Al3InAs4 [P-43m] was studied in MACE-MPA-0 (machine-learned potential), where its cell volume equals 198.1 Å³ and its number of formula units Z equals 1.
Within PET-MAD-S 1.6 (machine-learned potential), AgScCdAl [Pmmm] is found to have a cell volume (Z = 1) of 76.85 Å³.
Within r2SCAN, triclinic Mg2B2O5 is found to have a cell volume (Z = 2) of 170.6 Å³ and a volume per atom of 9.480 Å³.
Within r2SCAN, Ba2TlSbO6 [I4/m] is found to have a cell volume (20 atoms) of 298.7 Å³ and a volume per atom of 14.94 Å³.
B4PAsSb2 [Cm] was studied in PET-OMAD-S (machine-learned potential), where its cell volume equals 239.3 Å³ and its number of formula units Z equals 2.
Within LDA, AlBP2 [P-3m1] is found to have a cell volume (8 atoms) of 113.1 Å³.
TaVO4 [Cmmm] was studied in PBEsol, where its cell volume equals 130.8 Å³ and its number of atoms in the cell equals 12.
Within GAM, Pt10InGa5 [P2/m] is found to have a cell volume (16 atoms) of 251.0 Å³ and a volume per atom of 15.69 Å³.
Within PBEsol, HfZr2TiO8 [Pm] is found to have a cell volume of 236.9 Å³, a number of atoms in the cell of 12 and a volume per atom of 19.74 Å³.
Sc2Ir2Al [Immm] was studied in PBEsol, where its cell volume (Z = 2) equals 173.8 Å³.
Within HSE06, Y2O3 [C2/m] is found to have a cell volume of 134.5 Å³, a number of formula units Z of 2 and a volume per atom of 13.45 Å³.
TiB4 [P63/mmc] was studied in r2SCAN, where its cell volume (Z = 2) equals 83.20 Å³.
Within PBEsol, MgHgZnTe3 [P2] is found to have a cell volume of 170.1 Å³ and a number of atoms in the cell of 6.
Pd4CuIn3 [P4/mmm] was studied in r2SCAN, where its cell volume (8 atoms) equals 131.4 Å³.
Zn2BeCd3Se6 [P3m1] was studied in r2SCAN, where its cell volume (12 atoms) equals 297.5 Å³.
Mg2La3YO8 [Amm2] was studied in MACE-MPA-0 (machine-learned potential), where its cell volume equals 376.5 Å³, its number of formula units Z equals 2 and its volume per atom equals 13.45 Å³.
AsSe2 [R-3m] was studied in rVV10 (remark: doubtful: it relaxed to a cell whose proportions differ from the given one's by over 8%), where its cell volume (hexagonal axes, 18 atoms) equals 429.5 Å³.
ErSnO [P4/nmm] was studied in r2SCAN, where its cell volume (6 atoms) equals 119.3 Å³.
FrMnSb [P4/nmm] was studied in PBEsol, where its cell volume (Z = 2) equals 198.2 Å³.
orthorhombic NiGe [Pnma] was studied in LDA, where its cell volume (8 atoms) equals 101.3 Å³.
C12H16Cl2CuN8 [C2/c] was studied in r2SCAN+rVV10, where its cell volume equals 1569 Å³, its number of atoms in the cell equals 156 and its volume per atom equals 10.06 Å³.
Within WC, CuO [P42/mmc] is found to have a cell volume of 42.94 Å³ and a number of formula units Z of 2.
Within MACE-MPA-0 (machine-learned potential), In2GaAlO6 [P1] is found to have a cell volume (10 atoms) of 120.1 Å³ and a volume per atom of 12.01 Å³.
Zn4SSe3 [Cm] was studied in Stillinger-Weber (force field), where its cell volume equals 353.3 Å³, its number of atoms in the cell equals 16 and its volume per atom equals 22.08 Å³.
Within MACE-MPA-0 (machine-learned potential), LiNbS3 [R-3c] is found to have a cell volume (hexagonal axes, Z = 6) of 599.5 Å³.
AgMgHBr2 [Pmmm] was studied in LDA, where its cell volume (Z = 1) equals 94.82 Å³.
TlNpVO6 [C2] was studied in r2SCAN, where its cell volume equals 328.9 Å³ and its number of atoms in the cell equals 18.
Within r2SCAN, NaNiSbO4 [Imma] is found to have a cell volume of 343.8 Å³ and a number of atoms in the cell of 28.
Within r2SCAN+rVV10, C16H15ClN2O [P-1] is found to have a cell volume (Z = 2) of 679.7 Å³.
Within PBEsol, NaN3 [C2/m] is found to have a cell volume (8 atoms) of 115.9 Å³.
Ba2FeCrO5 [P63/mmc] was studied in r2SCAN+U, where its cell volume equals 555.5 Å³ and its number of formula units Z equals 4.
Within r2SCAN, W3TiSi8 [P4/mmm] is found to have a cell volume of 162.3 Å³ and a number of atoms in the cell of 12.